[r2SCAN] CaNi4In6 (I-42m): unit cell volume = 422.6 Å³, number of formula units Z = 2, volume per atom = 19.21 Å³
[r2SCAN] Ce2PtSi3 (P6/mmm): unit cell volume (12 atoms) = 252.5 Å³
[HSE06] Y3GaAl3P7 (R3m): unit cell volume (hexagonal axes, Z = 3) = 1030 Å³
[WC] t-LaNbO4: unit cell volume (Z = 4) = 333.3 Å³
[r2SCAN] Sr4BiTaV6O22 (P1): unit cell volume (34 atoms) = 476.3 Å³
[r²SCAN+U] CoMnF4 (R-3m): unit cell volume (hexagonal axes, 18 atoms) = 196.6 Å³
[r²SCAN+U] Li7Cr2O6F3 (C2/m): unit cell volume = 594.0 Å³, number of formula units Z = 4, volume per atom = 8.250 Å³
[MACE-MPA-0 (machine-learned potential)] davemaoite (CaSiO3) (Pm-3m): unit cell volume (5 atoms) = 46.76 Å³
[PET-OMAD-S+D3(BJ) (machine-learned potential)] HfWO4 (C2/m): unit cell volume = 313.9 Å³, number of formula units Z = 4
[r2SCAN] KTlTe2 (I4/mcm): unit cell volume (16 atoms) = 571.8 Å³
[r2SCAN] 2H-AlN: unit cell volume (Z = 2) = 41.60 Å³
[PBE] PdBi (P63/mmc): unit cell volume (4 atoms) = 93.08 Å³
[r2SCAN] Ti2VN3 (Immm): unit cell volume (12 atoms) = 112.1 Å³
[r2SCAN] TiNb4Te4 (I4/m): unit cell volume = 394.4 Å³, number of formula units Z = 2
[PBE] η-Cu2In (P63/mmc): unit cell volume = 93.27 Å³, number of atoms in the cell = 6
[r²SCAN+D3] Cu (Fm-3m): unit cell volume (4 atoms) = 44.64 Å³, volume per atom = 11.16 Å³
[r2SCAN] TiAlN2 (I41/amd): unit cell volume (Z = 4) = 143.5 Å³, volume per atom = 8.969 Å³
[r2SCAN] wurtzite-derived MnGeN2: unit cell volume = 189.4 Å³, number of atoms in the cell = 16
[PBEsol] CaP2GeO6 (R-3) (remark: doubtful: the cell's symmetry or starting geometry may have kept it from a lower structure): unit cell volume (hexagonal axes, 30 atoms) = 401.5 Å³, volume per atom = 13.38 Å³
[MACE-MPA-0 (machine-learned potential)] Mg3Ni2Pd4Sb3 (Imm2): unit cell volume (Z = 2) = 397.4 Å³, volume per atom = 16.56 Å³
[PBEsol] Ti3IrCo2 (P4/mmm): unit cell volume = 80.05 Å³, number of atoms in the cell = 6, volume per atom = 13.34 Å³
[TPSS] Li2CdSnSe2Te2 (C2): unit cell volume (Z = 2) = 477.5 Å³, volume per atom = 29.85 Å³
[HSE06] Rb2ZnO2 (Ibam): unit cell volume (20 atoms) = 382.4 Å³, volume per atom = 19.12 Å³
[r2SCAN] K2PtRuO6 (Imma): unit cell volume (Z = 4) = 549.6 Å³
[HISS] La3FeSb (P4mm): unit cell volume (Z = 1) = 145.5 Å³
[r²SCAN+rVV10] CrSe (Cccm): unit cell volume (8 atoms) = 177.0 Å³
[r2SCAN] Li2Ni4As3P (Amm2): unit cell volume = 290.5 Å³, number of formula units Z = 2
[r2SCAN] K2LiBP2 (C2/m): unit cell volume (24 atoms) = 589.2 Å³
[r²SCAN+SOC] Sc2AuGa3 (P3m1): unit cell volume (6 atoms) = 109.4 Å³
[r2SCAN] Pd4GeSi (Pnma): unit cell volume (24 atoms) = 351.1 Å³
[SevenNet-0 (machine-learned potential)] Mg2ScPO2 (I4/mmm): unit cell volume (Z = 2) = 168.6 Å³
[r2SCAN] BaSi6ON8 (Imm2): unit cell volume = 382.1 Å³, number of formula units Z = 2, volume per atom = 11.94 Å³